[r2SCAN] Sr5Ge2N6 (C2/c): vibrational entropy (50 K) = 36 J/(mol K), vibrational entropy (100 K) = 108 J/(mol K), vibrational entropy (200 K) = 237 J/(mol K), vibrational entropy (298 K) = 335 J/(mol K), vibrational entropy (600 K) = 538 J/(mol K), vibrational entropy (1000 K) = 698 J/(mol K)
[r2SCAN+rVV10] MnOSe (Pnma): vibrational entropy (50 K) = 5.4 J/(mol K), vibrational entropy (100 K) = 18.9 J/(mol K), vibrational entropy (200 K) = 48.0 J/(mol K), vibrational entropy (298 K) = 71.1 J/(mol K), vibrational entropy (600 K) = 118.8 J/(mol K), vibrational entropy (1000 K) = 155.7 J/(mol K)